## Ba2Co3O5 (#71)
OFR2 results
density of states within about 0.2 eV of the Fermi level: 0.419 states/eV per atom
spin polarisation near the Fermi level: -37.81 %
largest spin moment on one atom: 2.369 μB

## Ni7Ag2 (#189), with the lattice vectors of Ni7Cu2
BLYP results
density of states within about 0.2 eV of the Fermi level: 1.541 states/eV per atom
spin polarisation near the Fermi level: -77.24 %
largest spin moment on one atom: 0.682 μB

## Mg2Zn2S3Te (#47)
WC results
density of states within about 0.2 eV of the Fermi level: 0.102 states/eV per atom

## Ta3W2V (#123)
WC results
density of states within about 0.2 eV of the Fermi level: 1.039 states/eV per atom

## Fe2VCSn (#123)
PBEsol results
remark: not the ground state
density of states within about 0.2 eV of the Fermi level: 0.946 states/eV per atom
spin polarisation near the Fermi level: -6.36 %
shear modulus (Hill average): 100.2 GPa
Young's modulus (Hill average): 249.9 GPa
elastic constant C11: 316.2 GPa
elastic constant C12: 63.88 GPa

## NiRh2 (#71), with the lattice vectors of IrRh2
r2SCAN results
density of states within about 0.2 eV of the Fermi level: 1.383 states/eV per atom
mean Fermi velocity: 2.853 10⁵ m/s
spin polarisation near the Fermi level: -7.99 %
largest spin moment on one atom: 1.005 μB
Drude plasma energy (mean over directions): 5.802 eV
resistivity times mean free path, ρλ (mean over directions): 6.420 10⁻¹⁶ Ω m²

## CuSi (#194)
SCAN results
remark: doubtful
density of states within about 0.2 eV of the Fermi level: 0.354 states/eV per atom

## Fe2Pd3Ni3 (Pm), +1.5% biaxial strain in the (001) plane
AM05 results
density of states within about 0.2 eV of the Fermi level: 1.085 states/eV per atom
spin polarisation near the Fermi level: -66.79 %
largest spin moment on one atom: 2.830 μB